First-principles data

| Compound | Space group | Case | Functional | Result |
|---|---|---|---|---|
| InNi<sub>2</sub>Mg | P4/mmm, tetragonal | - | vdW-DF-cx | volume 14.5 Å³/atom |
| InZrY<sub>2</sub> | P4/mmm, tetragonal | - | r2SCAN | states at the Fermi level per eV per atom of its element (Y 4d) 0.66; states at the Fermi level per eV per atom of its element (Zr 4d) 0.92; states at the Fermi level per eV per atom of its element (In 5s) 0.009; states at the Fermi level per eV per atom of its element (In 5p) 0.19 |
| KHIF | Cm, monoclinic | - | r²SCAN+rVV10 | electron effective mass 0.36 m_e |
| Co3SnTe5 | P2/m | - | r2SCAN | resistivity times mean free path along worst axis 55.5 ×10⁻¹⁶ Ω m²; spin polarisation of current 59 % |
| Zn<sub>2</sub>Rb<sub>3</sub>F<sub>9</sub> | R-3c, rhombohedral | - | r2SCAN | electrons per atom (filled shells, Rb 4p) 6.0; band centre from the Fermi level (filled shells, Rb 4p) -6.97 eV; electrons per atom (filled shells, Zn 3d) 9.7; band centre from the Fermi level (filled shells, Zn 3d) -4.65 eV; electrons per atom (filled shells, F 2p) 5.7; band centre from the Fermi level (filled shells, F 2p) -1.76 eV |
| K2Zn2Si8O19 | C2 | at 300 K | r2SCAN | frequency below which heat is carried (90%) 420 cm-1 |
| CaAg2V4O12 | P4/nbm | - | r2SCAN | highest polar longitudinal frequency 963 cm-1 |
| IrMn<sub>2</sub>Si | I-4m2, tetragonal | - | r2SCAN | unscreened plasma energy of free electrons 2.24 eV; lowest plasmon 18.93 eV; sunlight absorbed by an opaque piece 46 %; daylight through a 10 nm film 18 %; mean interband ε2 from 800 to 2500 nm 33 |